First-principles data

P2S7 (P21/c), (010)-oriented surface, terminated by S over S, S, S and S by r2SCAN+rVV10 → surface energy 0.12 J/m²